[DFT-PBEsol] SrAg2GaS4 (strontium silver gallium sulfide), (100) thin film, about 10 Å thick (on the ordered crystal's own axes), with O for the outermost S: work function = 5.17 eV
[r2SCAN with spin–orbit coupling] fergusonite holmium orthoniobate, CB electrons: Seebeck coefficient at 600 K (doping 1e+18 per cm³) = -765 μV/K, Seebeck coefficient at 600 K (doping 1e+19 per cm³) = -567 μV/K, Seebeck coefficient at 600 K (doping 1e+20 per cm³) = -370 μV/K, Seebeck coefficient at 600 K (doping 1e+21 per cm³) = -185 μV/K
[r2SCAN+U] K3Ni2SbO6 in C2/m: hole mass (at 7° from [10−1]) = 3.4 m_e, hole mass (along b) = 20 m_e, hole mass (along [101]) = 25 m_e
[DFT (r2SCAN)] PdAs2O6 in P-31m, (0001) surface, ending in half a plane of Pd over 3 O: moment within spheres of topmost atoms (Pd) = 1.10 μB
[DFT (r2SCAN)] Li3MnU2Se6 in C2/m: nearest neighbours (Li–Se) = 2.79 Å, nearest neighbours (Mn–Se) = 2.79 Å, nearest neighbours (U–Se) = 2.86 Å
[DFT-PBEsol] Cu6Si2O7 in C2/m, no. 12: calculated band gap = 0.23 eV
[HSE06+BSE] ZrGeO4 (zirconium orthogermanate) in C2/m, no. 12, on the lattice of TiGeO4: binding energy of the lowest direct exciton = 0.806 eV, refractive index at 589 nm with excitons = 2.082
[HSE06 with spin–orbit coupling] MgPSeS2 in C2/m, no. 12, CB electrons: Seebeck coefficient at 900 K (doping 1e+18 per cm³) = -689 μV/K, Seebeck coefficient at 900 K (doping 1e+19 per cm³) = -491 μV/K, Seebeck coefficient at 900 K (doping 1e+20 per cm³) = -296 μV/K, Seebeck coefficient at 900 K (doping 1e+21 per cm³) = -124 μV/K
[DFT (r2SCAN)] Mg30CdZnO32 in P4/mmm: calculated band gap = 4.76 eV
[rev-vdW-DF2] Hf3PTe3(010) surface in P21/m, no. 11, 9.6 Å film: work function = 4.43 eV
[r2SCAN+rVV10] C11H9CuN2O6P in P-1, no. 2: calculated least direct gap = 2.18 eV
[SOGGA11] Rh-Al compound RhAl3 in Pm-3n, no. 223: Poisson's ratio (Hill average) = 0.240, longitudinal speed of sound in a polycrystal = 6.705 km/s, transverse speed of sound in a polycrystal = 3.922 km/s, elastic Debye temperature = 526.4 K
[r2SCAN with spin–orbit coupling] Mn-Rh-Ir compound MnRh2Ir8 in C2/m, no. 12: orbital moments (spins along b, Mn) = 0.092 μB
[DFT-PBEsol] SnCd2SiSb4 in I-4, no. 82: volume = 32.0 Å³/atom
[DFT (r2SCAN)] La-Pd-Zn compound La2Pd5Zn in I4mm, no. 107: permittivity at 633 nm (ε1) = -0.74, permittivity at 633 nm (ε2) = 16
[DFT (r2SCAN)] Mg-Fe-Pt compound Mg2FePt9 in P4/mmm, no. 123: bulk modulus = 218 GPa